At the r2SCAN+D4 level, Tm3N2 (R-3m) shows a cell volume (hexagonal axes) of 254.8 Å³ and a number of formula units Z of 3.
At the rev-vdW-DF2 level, orthorhombic Sc₄Sb₃Se (#65) shows a unit cell volume of 381.6 Å³ and a number of formula units Z of 2.
According to r²SCAN, orthorhombic Ni₃Rh₃Ga₂ (#47) has a unit cell volume (Z = 1) of 100.6 Å³ and a volume per atom of 12.57 Å³.
At the r2SCAN-L level, orthorhombic Y₃HfN₄ (#65) shows a unit cell volume of 218.0 Å³, a number of formula units Z of 2 and a volume per atom of 13.62 Å³.
At the r²SCAN level, trigonal Ta₃O₄N (#165) shows a cell volume V of 569.3 Å³, a number of atoms in the cell of 48 and a volume per atom of 11.86 Å³.
At the r2SCAN+rVV10 level, Ge3F8 (P21/c) shows a unit cell volume of 286.4 Å³ and a number of atoms in the cell of 22.
According to rigid-ion Morse (force field), trigonal MgZn₂O₃ (#156) has a unit cell volume (Z = 2) of 141.2 Å³.
According to HSE06, monoclinic Ag₂In₂Te₃Se (#7) has a unit cell volume (16 atoms) of 522.7 Å³.
According to PBEsol, rhombohedral Pb₃Ge₂Se₂Te₃ (#160) has a unit cell volume (hexagonal axes) of 850.6 Å³ and a number of formula units Z of 3.
According to r²SCAN, rhombohedral RbIF₆ (#166) (remark: doubtful: two programs disagree under PBEsol) has a conventional cell volume (hexagonal axes, Z = 3) of 423.5 Å³.
According to PBEsol, rhombohedral CoSnH₆ (#148) has a volume of the unit cell (hexagonal axes) of 180.3 Å³ and a number of formula units Z of 3.
At the r²SCAN level, trigonal ZrNb₃In₂C₂ (#156) shows a volume of the conventional unit cell (Z = 1) of 130.9 Å³.